First-principles data

When interstitial hydrogen in Bi<sub>2</sub>TeS<sub>2</sub> (space group R3m) is calculated with DD-RSH-CAM, the donor level (+1/0) above E<sub>v</sub> is 1.08 eV and the donor level (+1/0) below E<sub>c</sub> is 0.00 eV.